Computed values

| formula | symmetry | system | method | intraband plasma frequency [eV] |
|---|---|---|---|---|
| Mg2PdSi | No. 216 | - | r2SCAN, from the optical spectrum | 3.18 |
| YNi4P2 | No. 136 | - | r2SCAN, from the optical spectrum | 2.82 |
| Ac2SnTe4Se3 | Ama2 | wavelength: 633, thickness: 10 | r2SCAN+rVV10, from the optical spectrum | 5.41 |
| Li5Hg2Bi5 | No. 107 | - | r2SCAN+rVV10, from the optical spectrum | 7.12 |
| CaCdPb2 | No. 123 | - | r2SCAN, from the optical spectrum | 6.89 |
| K2Ag3BH4 | No. 143 | - | r2SCAN+rVV10, from the optical spectrum | 4.73 |
| CaTl2Pb | I4/mmm | wavelength: 532, thickness: 10 | PBEsol, from the optical spectrum | 5.87 |
| BaIn4P | No. 63 | - | r2SCAN, from the optical spectrum | 4.71 |